{"formula": "W2VSi6", "sg": "C222", "xc": "OFR2", "density of states N(E) averaged over approximately E_F ± 0.2 eV [states/eV per atom]": 0.280}
{"formula": "V3IrGeSi3", "sg": "R3", "case": "on the lattice of Co3IrGeSi3", "xc": "DFT-r2SCAN", "density of states N(E) averaged over approximately E_F ± 0.2 eV [states/eV per atom]": 0.670}
{"formula": "Si3C", "sg": "P-3m1", "case": "+3% strain applied along the [11-20] axis", "xc": "DFT-r2SCAN", "density of states N(E) averaged over approximately E_F ± 0.2 eV [states/eV per atom]": 0.139, "total energy per atom referenced to zero strain [meV per atom]": 6.907, "σ_uniaxial (tensile > 0) [GPa]": 4.953}
{"formula": "Ba2Sb", "sg": "Fm-3m", "xc": "DFT (LDA)", "density of states N(E) averaged over approximately E_F ± 0.2 eV [states/eV per atom]": 0.969, "mean Fermi velocity ⟨v_F⟩ [10⁵ m/s]": 3.027, "modulus of rigidity (Hill average) [GPa]": 7.88, "Young's modulus (Voigt–Reuss–Hill average) [GPa]": 21.67, "elastic constant C11 [GPa]": 45.88, "elastic constant C12 [GPa]": 20.54}
{"formula": "FeRhPd", "sg": "P4/nmm", "xc": "PBEsol+SOC", "density of states N(E) averaged over approximately E_F ± 0.2 eV [states/eV per atom]": 1.078, "largest local spin magnetic moment μ_spin [μ_B]": 2.755, "largest magnitude of the atomic orbital moment μ_L [μ_B]": 0.061}
{"formula": "Mn4AlSnC2", "sg": "P-6m2", "case": "(11-20) surface, 5.9 Å film", "xc": "HISS", "remark": "not the ground state", "density of states N(E) averaged over approximately E_F ± 0.2 eV [states/eV per atom]": 0.297, "spin polarization around the Fermi energy [%]": 2.99, "largest local spin magnetic moment μ_spin [μ_B]": 3.466}
{"formula": "HfAgZn2", "sg": "Fm-3m", "xc": "rSCAN", "density of states N(E) averaged over approximately E_F ± 0.2 eV [states/eV per atom]": 0.437, "mean Fermi velocity ⟨v_F⟩ [10⁵ m/s]": 5.497}
{"formula": "GeSnS2Te2", "sg": "P-3m1", "xc": "BEEF-vdW", "density of states N(E) averaged over approximately E_F ± 0.2 eV [states/eV per atom]": 0.579}
{"formula": "ordered Tl2Se2.5Te0.5", "sg": "I4/m", "case": "at 1 gigapascals", "xc": "DFT-HSE06", "density of states N(E) averaged over approximately E_F ± 0.2 eV [states/eV per atom]": 0.389}
{"formula": "Ta2WCo5", "sg": "Pmmm", "xc": "DFT-r2SCAN", "density of states N(E) averaged over approximately E_F ± 0.2 eV [states/eV per atom]": 0.864}
{"formula": "La2Pd2SiAs", "sg": "P-6m2", "case": "at 2 gigapascals", "xc": "DFT-r2SCAN", "density of states N(E) averaged over approximately E_F ± 0.2 eV [states/eV per atom]": 0.509}
{"formula": "YHfIr2", "sg": "P4/mmm", "xc": "rev-vdW-DF2", "density of states N(E) averaged over approximately E_F ± 0.2 eV [states/eV per atom]": 0.710, "mean Fermi velocity ⟨v_F⟩ [10⁵ m/s]": 4.334}
{"formula": "dititanium carbide", "sg": "P-3m1", "xc": "r2SCAN+rVV10", "density of states N(E) averaged over approximately E_F ± 0.2 eV [states/eV per atom]": 0.702, "mean Fermi velocity ⟨v_F⟩ [10⁵ m/s]": 2.716}
{"formula": "Fe4HfSi3", "sg": "P4/mmm", "case": "under biaxial strain of -3% in the (001) plane", "xc": "DFT-r2SCAN", "remark": "doubtful: the average over energy may be far from the value at the Fermi level itself, and can even change the other way", "density of states N(E) averaged over approximately E_F ± 0.2 eV [states/eV per atom]": 0.301}
{"formula": "TaW4Ru", "sg": "Cmm2", "xc": "PBEsol+SOC", "density of states N(E) averaged over approximately E_F ± 0.2 eV [states/eV per atom]": 0.829}
{"formula": "Sc2VZn", "sg": "P4/mmm", "case": "keeping the Sc2NbZn lattice", "xc": "DFT (LDA)", "density of states N(E) averaged over approximately E_F ± 0.2 eV [states/eV per atom]": 1.314}
{"formula": "CaNi2Si", "sg": "Pmmn", "xc": "DFT-r2SCAN", "density of states N(E) averaged over approximately E_F ± 0.2 eV [states/eV per atom]": 0.399}
{"formula": "Nb4VIr5", "sg": "P4/mmm", "case": "(1 0 1) slab, 11.2 Å slab", "xc": "DFT-r2SCAN", "density of states N(E) averaged over approximately E_F ± 0.2 eV [states/eV per atom]": 0.768}
{"formula": "Ti2IrSi3", "sg": "P4/mmm", "xc": "HSEsol", "density of states N(E) averaged over approximately E_F ± 0.2 eV [states/eV per atom]": 0.395}
{"formula": "LaPd2", "sg": "Fd-3m", "xc": "PBEsol+SOC", "density of states N(E) averaged over approximately E_F ± 0.2 eV [states/eV per atom]": 0.460}
{"formula": "KAgPCl6", "sg": "C2", "xc": "MS1", "density of states N(E) averaged over approximately E_F ± 0.2 eV [states/eV per atom]": 0.337}
{"formula": "Y3Hg2Ga", "sg": "P4/mmm", "case": "keeping the Y3Au2Ga lattice", "xc": "r2SCAN+D3(BJ)", "density of states N(E) averaged over approximately E_F ± 0.2 eV [states/eV per atom]": 0.734}
{"formula": "PtSe", "sg": "R3m", "case": "under biaxial strain of +2% in the (0001) plane", "xc": "DFT-r2SCAN", "density of states N(E) averaged over approximately E_F ± 0.2 eV [states/eV per atom]": 0.462, "total energy per atom referenced to zero strain [meV per atom]": 8.725, "⟨σ_∥⟩ (tension positive) [GPa]": 3.467}
{"formula": "SmLa2O4Br", "sg": "P4/mmm", "xc": "PBEsol+SOC", "density of states N(E) averaged over approximately E_F ± 0.2 eV [states/eV per atom]": 0.804, "largest local spin magnetic moment μ_spin [μ_B]": 4.938, "largest magnitude of the atomic orbital moment μ_L [μ_B]": 1.823}